DFT results

hybrid DFT (HSE06) gives triclinic GaSc7La8O24 [P-1] a unit cell volume (Z = 1) of 522.8 Å³.
r2SCAN+rVV10 predicts that monoclinic PdNiO4 [P2/m] has a unit cell volume (Z = 1) of 63.60 Å³.
DFT (r2SCAN) gives tetragonal Pt2KB2 [I4/mmm] a unit cell volume of 187.2 Å³ and a number of formula units Z of 2.
SevenNet-0+D3(BJ) (machine-learned potential) predicts that triclinic Al3ScP4S12Se4 [P1] has a unit cell volume (24 atoms) of 537.0 Å³.
DFT (LDA) gives orthorhombic MoWTe4 [Amm2] a unit cell volume of 300.4 Å³ and a number of atoms in the cell of 12.
DFT (LDA) gives rock-salt ScN a unit cell volume (8 atoms) of 86.99 Å³.
DFT (PBEsol) gives pyrite CoS2 a unit cell volume of 157.0 Å³ and a number of atoms in the cell of 12.
PBE+D3(BJ) gives wurtzite AlSb a unit cell volume of 116.0 Å³ and a number of formula units Z of 2.
DFT (r2SCAN) gives orthorhombic Pt5Mg6 [Cmmm] a unit cell volume (22 atoms) of 367.6 Å³.
DFT (PBEsol) predicts that tetragonal PbZr2SiO8 [I-4m2] has a unit cell volume of 297.6 Å³ and a number of atoms in the cell of 24.
DFT (PBEsol) predicts that rhombohedral Hg5SeTe4 [R3m] has a unit cell volume (hexagonal axes) of 1000 Å³, a number of atoms in the cell of 30 and a volume per atom of 33.35 Å³.
r2SCAN+rVV10 gives monoclinic Tl4Hg3S2 [C2/m] a unit cell volume (18 atoms) of 511.2 Å³.
r2SCAN+rVV10 gives monoclinic Cd2CuI5 [P21/m] a unit cell volume of 544.6 Å³, a number of atoms in the cell of 16 and a volume per atom of 34.04 Å³.
DFT (r2SCAN) predicts that hexagonal AlFe3ZrSc [P63mc] has a unit cell volume of 182.9 Å³ and a number of formula units Z of 2.
DFT (LDA) gives hexagonal BiTlS2 [P63/mmc] a unit cell volume (8 atoms) of 203.7 Å³.
hybrid DFT (HSE06) predicts that tetragonal Ni2ZrP2 [I4/mmm] has a unit cell volume of 127.5 Å³ and a number of formula units Z of 2.